crystal	space group	system	functional	remark	result
monoclinic HfO2	P21/c	F on O's site next to Mg on Hf's site	DFT-HSE06	-	binding energy (positive if they attract) (F_O(+1) + Mg_Hf(-2) → F_O–Mg_Hf(-1)) 1.04 eV
4H-carborundum	-	complex of an As-on-Si substitution and a Mg-on-Si substitution	DFT-HSE06	-	binding energy (positive if they attract) (As_Si(+1) + Mg_Si(0) → As_Si–Mg_Si(+1)) 0.16 eV; binding energy (positive if they attract) (As_Si(+1) + Mg_Si(-1) → As_Si–Mg_Si(0)) 0.50 eV; binding energy (positive if they attract) (As_Si(+1) + Mg_Si(-2) → As_Si–Mg_Si(-1)) 0.88 eV
GaN (gallium(III) nitride)	-	complex of a C-on-N substitution and a Fe-on-Ga substitution	DFT-r2SCAN	-	binding energy (positive if they attract) (C_N(0) + Fe_Ga(0) → C_N–Fe_Ga(0)) 1.01 eV
monoclinic zirconium oxide	P21/c, No. 14	complex of a Cl-on-O substitution and a H interstitial defect	PBE0	the host may rearrange around Cl_O(+3)	binding energy (positive if they attract) (Cl_O(+3) + H_i(+1) → Cl_O–H_i(+4)) -0.26 eV
Si (elemental silicon)	-	complex of Ga on a lattice site and Ga on a lattice site	DFT-HSE06	-	binding energy (positive if they attract) (Ga_Si(-1) + Ga_Si(-1) + 2 h⁺ → Ga_Si–Ga_Si(0)) 0.84 eV; binding energy (positive if they attract) (Ga_Si(-1) + Ga_Si(-1) + h⁺ → Ga_Si–Ga_Si(-1)) 0.29 eV; binding energy (positive if they attract) (Ga_Si(-1) + Ga_Si(-1) → Ga_Si–Ga_Si(-2)) -0.60 eV
ordered Hf0.5Zr0.5O2	Pc, No. 7	complex of a La-on-Zr substitution and a Si-on-Hf substitution, modeled as an ordered alloy	DFT-HSE06	-	binding energy (positive if they attract) (La_Zr(-1) + Si_Hf(+1) → La_Zr–Si_Hf(0)) 0.73 eV; binding energy (positive if they attract) (La_Zr(-1) + Si_Hf(0) → La_Zr–Si_Hf(-1)) 0.81 eV
wurtzite ZnO	P63mc	Cu on Zn's site next to Li on Zn's site	DFT-HSE06	Li_Zn probably holds its hole too weakly here	binding energy (positive if they attract) (Fermi level at mid-gap) 0.07 eV; binding energy (positive if they attract) (Fermi level at the conduction band's bottom) 0.07 eV
α-quartz silicon dioxide	P3221, No. 154	complex of an As-on-Si substitution and an As-on-Si substitution	PBE0	-	binding energy (positive if they attract) (As_Si(+1) + As_Si(+1) → As_Si–As_Si(+2)) -1.12 eV